{"formula": "HMoNa₃O₅", "sg": "Pnma", "xc": "r2SCAN meta-GGA", "hole self-trapping energy [eV]": 1.14, "self-trapped hole (STH) level above Ev [eV]": 2.53, "O-site self-trapped hole (STH) level above the valence band edge [eV]": 2.53}